* tetragonal AlPd2Te (No. 129): r2SCAN unit cell volume 158.8 Å³, number of formula units Z 2, volume per atom 19.85 Å³
* fluorite ceric oxide: revTPSS unit cell volume (Z = 4) 160.8 Å³
* orthorhombic AlAs6Ga4In (No. 25): r2SCAN unit cell volume 284.0 Å³, number of atoms in the cell 12, volume per atom 23.67 Å³
* SnGe (P63mc): PET-OMat-S (machine-learned potential) unit cell volume (4 atoms) 120.3 Å³
* orthorhombic OsB2 (Pmmn): BEEF-vdW unit cell volume 55.56 Å³, number of formula units Z 2, volume per atom 9.260 Å³
* hexagonal Ni2SZr (No. 194): PBE unit cell volume 111.4 Å³, number of atoms in the cell 8
* tetragonal TiW (No. 129): EAM (force field) unit cell volume 66.60 Å³, number of formula units Z 2, volume per atom 16.65 Å³
* Au2SnS2Se (Cmc21): PBEsol unit cell volume (24 atoms) 615.7 Å³, volume per atom 25.66 Å³
* orthorhombic Bi2GeS2Te2 (No. 44): PBEsol unit cell volume (Z = 2) 405.6 Å³, volume per atom 28.97 Å³
* BaBiO3 (R3): r2SCAN unit cell volume (hexagonal axes) 545.1 Å³, number of formula units Z 6, volume per atom 18.17 Å³
* rhombohedral SSb4Tl2 (No. 166): r2SCAN+rVV10 unit cell volume (hexagonal axes) 685.2 Å³, number of formula units Z 3, volume per atom 32.63 Å³
* tetragonal AgHfMgTi (No. 99): PET-MAD-S 1.6 (machine-learned potential) unit cell volume 77.27 Å³, number of atoms in the cell 4, volume per atom 19.32 Å³
* RbAsO2 (Ibam): r2SCAN+rVV10 unit cell volume (Z = 8) 678.1 Å³
* LaSc3S4 (Pm-3m): r2SCAN-L unit cell volume 160.3 Å³, number of formula units Z 1
* orthorhombic Mg4PbPt2SnSr2 (No. 38): optB88-vdW unit cell volume (20 atoms) 509.2 Å³
* orthorhombic MnNa2Se2 (No. 72): r2SCAN+rVV10 unit cell volume 470.6 Å³, number of atoms in the cell 20, volume per atom 23.53 Å³
* rhombohedral In3S6Sc (No. 148): r2SCAN unit cell volume (hexagonal axes, 60 atoms) 1321 Å³
* bismuth iron garnet (BIG): r2SCAN+rVV10 unit cell volume 1978 Å³, number of formula units Z 8, volume per atom 12.36 Å³
* Chevrel-phase lanthanum molybdenum sulfide: r2SCAN unit cell volume (hexagonal axes, 45 atoms) 846.4 Å³, volume per atom 18.81 Å³
* double perovskite La2LiO6Re: r2SCAN unit cell volume 250.2 Å³, number of formula units Z 2
* trigonal Si3Sn (No. 156): GFN1-xTB (tight binding) unit cell volume 96.49 Å³, number of formula units Z 1
* tetragonal LiNa2Tl2 (No. 139): r2SCAN unit cell volume (10 atoms) 263.4 Å³
* monoclinic Mn3Mo3Sn2 (No. 6): PBE unit cell volume 123.2 Å³, number of formula units Z 1
* KSr9Ti6V4N20 (P1): r2SCAN unit cell volume 570.0 Å³, number of atoms in the cell 40